Mg8Pt2Ge (space group C2/m, #12) by r2SCAN -> nearest neighbours (Mg–Pt) 2.65 Å, nearest neighbours (Mg–Ge) 2.75 Å
LaIrZn (space group Pnma, #62) by r2SCAN -> nearest neighbours (Ir–Zn) 2.62 Å, nearest neighbours (La–Ir) 2.89 Å
Hg2Cr2TaSe6 (space group C2/m, #12) by r²SCAN+rVV10 -> nearest neighbours (Cr–Se) 2.52 Å, nearest neighbours (Ta–Se) 2.57 Å, nearest neighbours (Hg–Se) 3.23 Å
Tl3TaSe4 (space group I-43m, #217) by r²SCAN+rVV10 -> nearest neighbours (Ta–Se) 2.40 Å, nearest neighbours (Tl–Se) 3.22 Å
Bi2CuUS6 (space group R3, #146) by r²SCAN+rVV10 -> nearest neighbours (Cu–S) 2.23 Å, nearest neighbours (U–S) 2.60 Å, nearest neighbours (Bi–S) 2.74 Å
Ga27As26N (space group P1, #1) by r2SCAN -> nearest neighbours (Ga–N) 2.05 Å, nearest neighbours (Ga–As) 2.43 Å
LiAgNpO5 (space group C2/c, #15) by r2SCAN -> nearest neighbours (Np–O) 1.85 Å, nearest neighbours (Li–O) 1.92 Å, nearest neighbours (Ag–O) 2.07 Å
Ti3Ni4Al2 (space group P-3m1, #164) by r2SCAN -> nearest neighbours (Ni–Al) 2.45 Å, nearest neighbours (Ti–Ni) 2.48 Å